Pt4Pd3Al in C2/m, monoclinic, Cd incorporated on the Al sublattice (CdAl), substitution level 1/4
functional: optB86b-vdW
density of states within about 0.4 eV of the Fermi energy: 1.028 states/eV per atom

Sr4Se3S in R-3m, rhombohedral, Br incorporated on the Se sublattice (BrSe), 6c site (0, 0, 0.25)
functional: r2SCAN+rVV10 with HSE06 band edges
(+/0) level relative to the valence band maximum: 3.04 eV
(+/0) level's depth below the conduction band minimum: 0.05 eV

CdIn4P4Se in R3m, rhombohedral, N incorporated on the Se sublattice (NSe), Δμ at the growth limit of lowest defect ΔHf
functional: r2SCAN+rVV10 with HSE06 band edges
E_form (EF at midgap): 2.14 eV

Li2Y14IrO14I18Cl in P-1, triclinic
functional: r²SCAN
modulus of rigidity: 21 GPa
modulus of elasticity: 50 GPa

AsOF in Cc, +2% biaxial strain in the (100) plane
functional: TASK
me*: 1.05 m0

Mg(XeF2)2(AsF6)2 in Pbam
functional: r2SCAN+rVV10
stiffness coefficient c11: 41.1 GPa
stiffness coefficient c12: 9.8 GPa
stiffness coefficient c13: 10.1 GPa
stiffness coefficient c22: 14.9 GPa
stiffness coefficient c23: 10.2 GPa
stiffness coefficient c33: 46.3 GPa

Mg3Pd2CuIn3 in P-62m, hexagonal
functional: r²SCAN
resistivity–mean free path product along the worst axis: 15.2 ×10⁻¹⁶ Ω m²

Pbcn V2C(110) on P3121 Te(10-10)
functional: r2SCAN+rVV10
remark: this method failed a lab check: work of separation
work of separation per unit area: 3.78 J m⁻²

CaCr4O8 in R-3m, rhombohedral
functional: r2SCAN+U
cell volume per atom: 12 Å^3/atom

K2EuSiSe5 in P21/c, monoclinic
functional: r2SCAN+rVV10
stiffness coefficient c44: 10.7 GPa
stiffness coefficient c55: 19.8 GPa
stiffness coefficient c66: 11.7 GPa
stiffness coefficient c15: 1.0 GPa
stiffness coefficient c25: -3.8 GPa
stiffness coefficient c35: 2.8 GPa

SnTe2 in Pa-3, +1.5% biaxial strain in the (111) plane
functional: HLE17
calculated minimum direct band gap: 0.438 eV

V3Mn2Al in P4mm
functional: r²SCAN
density of states at the Fermi level: 0.65 per eV per atom

Tm2Co2Al in Immm, orthorhombic
functional: r²SCAN
crystal density: 9.00 g/cc
E_hull (compound itself excluded from the hull): 5 meV per atom
DOS(EF): 0.72 per eV per atom

MgRuCuGa in Pmmm, orthorhombic
functional: r²SCAN
unscreened plasma frequency: 5.22 eV
rms Fermi velocity ⟨v_F²⟩^(1/2): 6.59 ×10⁵ m/s
electrical resistivity times electron MFP: 12.8 ×10⁻¹⁶ Ω m²
ωp,min: 4.60 eV
maximum Drude plasma frequency: 5.63 eV
ρ × λ (best axis): 10.7 ×10⁻¹⁶ Ω m²

TaSbS4 in P2/m, monoclinic
functional: r2SCAN+rVV10
stiffness coefficient c46: -1.7 GPa

GdAgHg7Cd3Te4Se8 in P1, triclinic
functional: r2SCAN+rVV10
remark: the magnetic order is undecided
magnetization M: 0.3 μ_B/atom

Ca5P8 in C2/m, monoclinic, holes
functional: r2SCAN + SOC
S at carrier concentration 1e+18 cm⁻³ and T = 300 K: 538 uV/K
S at carrier concentration 1e+19 cm⁻³ and T = 300 K: 342 uV/K
S at carrier concentration 1e+20 cm⁻³ and T = 300 K: 161 uV/K
S at carrier concentration 1e+21 cm⁻³ and T = 300 K: 48 uV/K

Al2O3–largely disordered CdPt interface, with 7 O/nm² at the interface
functional: r²SCAN
remark: a learned potential made the glass; this method failed its lab check
effective metal work function: 5.834 eV

K3Bi2PaO9 in P-3m1, trigonal
functional: r²SCAN
formation energy: -2.0 eV per atom

zinc blende indium monoantimonide in F-43m, cubic
functional: r2SCAN+rVV10
average linear thermal expansivity at room temperature: 5.0 10⁻⁶/K
average linear CTE (300–1000 K): 5.3 10⁻⁶/K
full-QHA average linear expansion coefficient α at room temperature: 5.2 10⁻⁶/K
average Gruneisen parameter at room temperature: 0.59
thermal pressure coefficient at room temperature: 0.68 MPa/K
zero-point volume expansion: 0.25 % of volume
experimental value: linear thermal expansion coefficient = 5.04 10⁻⁶/K (I, single crystal, 300 K), Grüneisen parameter = 0.5 (298 K)

ScCo2CP in Cmcm
functional: r²SCAN
reflectivity for light of wavelength 450 nm: 46 %
reflectivity for light of wavelength 550 nm: 51 %
reflectivity for light of wavelength 633 nm: 53 %
reflectivity for light of wavelength 650 nm: 53 %

CsZnSb in F-43m, cubic
functional: WC
calculated VBM–CBM gap: 0.0 eV

CuAl in P212121
functional: r²SCAN
partial DOS of Cu 3d states at EF per eV and Cu atom: 0.079
partial DOS of Al 3p states at EF per eV and Al atom: 0.21

Fr2KIBr2 in C2/m, monoclinic
functional: PET-MAD-S 1.6 (machine-learned potential)
K0: 9 GPa